Simulation summary

crystal & space group & theory & result \\
\hline
α-ThNi$_{2}$P$_{2}$ & - & r2SCAN & cell volume (20 atoms) 317.0 Å³ \\
yttrium carbide Y$_{2}$C & R$\bar{3}$m, #166 & PBE & cell volume (hexagonal axes, Z = 3) 207.1 Å³; volume per atom 23.01 Å³ \\
Ge1 Si1 Ti1 Zr1 & Pm, #6 & RPBE & cell volume (8 atoms) 140.1 Å³ \\
Ge1 Si7 & Pmm2, #25 & LDA & cell volume (8 atoms) 159.5 Å³ \\
Hf4TaNb2C7 & Cm & rev-vdW-DF2 & cell volume 331.4 Å³; number of atoms in the cell 28 \\
TiGe & F-43m & PBEsol & cell volume 191.3 Å³; number of atoms in the cell 8 \\
vanadium aluminum boride V$_{2}$AlB$_{6}$ & P6/mmm, #191 & PBE & cell volume 72.99 Å³; number of atoms in the cell 9 \\
Ba$_{2}$CaMg$_{16}$ intermetallic & R3m, #160 & r2SCAN & cell volume (hexagonal axes) 1568 Å³; number of formula units Z 3; volume per atom 27.51 Å³ \\
TaPd$_{2}$ intermetallic & Immm, #71 & optB88-vdW & cell volume 95.07 Å³; number of formula units Z 2 \\
zirconium hafnium nitride ZrHfN$_{2}$ & P$\bar{6}$m2, #187 & r²SCAN+rVV10 & cell volume 46.92 Å³; number of atoms in the cell 4; volume per atom 11.73 Å³ \\
ThAuPo & P4/nmm & r2SCAN & cell volume (Z = 2) 174.9 Å³; volume per atom 29.15 Å³ \\
InB5P6 & P-62m & LDA & cell volume (Z = 1) 201.7 Å³ \\